Calculated properties

Y5Sc [Amm2, no. 38] by r2SCAN -> shear modulus 28.4 GPa, Young's modulus 69.8 GPa, Poisson ratio 0.23, density 4.20 g/cm³, hydrostatic bulk modulus 42.7 GPa, universal anisotropy index 0.05
Li(N2H4)(BH4) [Cc] by r²SCAN+rVV10 -> shear modulus 7.1 GPa, Young's modulus 18.8 GPa, Poisson ratio 0.31, density 0.96 g/cm³, hydrostatic bulk modulus 16.8 GPa, universal anisotropy index 0.69
Mg2Ni3Zn [R-3m, no. 166] by r2SCAN -> shear modulus 52.7 GPa, Young's modulus 138 GPa, Poisson ratio 0.31, density 5.97 g/cm³, hydrostatic bulk modulus 122 GPa, universal anisotropy index 0.28
Mg2PdF8 [C2/m, no. 12] by r2SCAN -> shear modulus 31.9 GPa, Young's modulus 84.3 GPa, Poisson ratio 0.32, density 4.01 g/cm³, hydrostatic bulk modulus 78.1 GPa, universal anisotropy index 1.4